Simulation summary

According to r2SCAN, V$_{2}$Pd$_{9}$Bi (P4/mmm, tetragonal) has an energy above the convex hull of 12 meV/atom, a cohesive energy E$_{c}$ of 4.30 eV atom⁻¹, a N(E$_{F}$) of 0.68 per eV per atom, an unrenormalized Sommerfeld coefficient γ$_{0}$ of 19.1 mJ/(mol K²), a D$_{calc}$ of 11.32 g/cm³ and a formation energy with SOC of -0.236 eV atom⁻¹. According to PBEsol+DMFT, CaRh$_{2}$TlSi (I4mm, tetragonal) (at 5 GPa) has a γ$_{el}$ of 4.655 mJ/(mol K²).